Calculated properties

In0.75Ga0.25As0.6875P0.3125/InAlAs (In content 25%) heterojunction, strained to InP (001); HSE06 + spin-orbit coupling; electron barrier from the first layer into the second 0.785 eV; hole barrier from the first layer into the second 0.212 eV; calculated first layer's gap 0.756 eV; calculated second layer's gap 1.75 eV
Ca(NH3)2(BH4)2(001) slab in Pbcn, No. 60, top layer H, then H and N, from the bulk band edges; hybrid DFT (HSE06); surface electron affinity -0.22 eV
Y3SnSe2 in P-3m1, No. 164; DFT (r2SCAN); width of the hyperbolic range of photon energy 0.00 eV; chroma C* 4; lightness L* 65.7; redness a* 4; yellowness b* -1; least plasma energy over polarisations 2.70 eV
WNi2RhPt in P2_1/m, No. 11; DFT (r2SCAN); electrons per atom (filled shells, Pt 5d) 8.9; band centre from the Fermi level (filled shells, Pt 5d) -4.26 eV
Rh(001) on Pb-ended PbTiO3(100) (tetragonal perovskite structure); r2SCAN+rVV10 with HSE06 band edges; electron barrier 1.45 eV
B20 MnSi in P213, dilute Sb solute; DFT (r2SCAN) (remark: it replaces Si; with a chemical potential of -0.14 eV for the replaced atom); heat of solution from its element 1.99 eV
LaZnIn3 in I-4m2, No. 119; DFT (r2SCAN); interband ε2 (0.5 eV) 59; interband ε2 (0.75 eV) 45; interband ε2 (1 eV) 49; interband ε2 (1.25 eV) 34; interband ε2 (1.5 eV) 28; interband ε2 (2 eV) 29
Ni3Cu7 in Cm, No. 8; PET-OMat-S (machine-learned potential); volume 11.4 Å³ per atom
Ba2Pt2GaSn3 in Cm, No. 8; DFT (r2SCAN); interband ε2 (0.5 eV) 53; interband ε2 (0.75 eV) 36; interband ε2 (1 eV) 21; interband ε2 (1.25 eV) 16; interband ε2 (1.5 eV) 14; interband ε2 (2 eV) 13
Ba2Pt4AgSn3 in P-4m2, No. 115; DFT (r2SCAN); permittivity at 633 nm (ε1) -4.5; permittivity at 633 nm (ε2) 15
MnRh2IrO8 in Cmmm, No. 65; r2SCAN+U; formation energy -1.25 eV per atom
Cu2CrO5 in C2/m, No. 12; r2SCAN+U; density 4.30 g/cm³